* crystalline Ta₃HfN₄ gate electrode on hafnium silicate, with 2 interfacial O atoms per nm²: r²SCAN (remark: a learned potential made the glass) separated-electrode WF 5.492 eV, work per unit area to separate the interface without relaxation 1.558 J/m^2
* crystalline platinum gate electrode on hafnium oxide, with 2 interfacial O atoms per nm²: r²SCAN (remark: a learned potential made the glass) separated-electrode WF 6.240 eV, work per unit area to separate the interface without relaxation 1.778 J/m^2
* largely disordered CaNb gate electrode on hafnium silicate, with 7 interfacial O atoms per nm²: r²SCAN (remark: a learned potential made the glass) separated-electrode WF 2.739 eV
* crystalline Mo3Pd on amorphous Al2O3 with 7 O/nm² between them: r²SCAN (remark: a learned potential made the glass) separated-electrode WF 5.376 eV, work per unit area to separate the interface without relaxation 1.619 J/m^2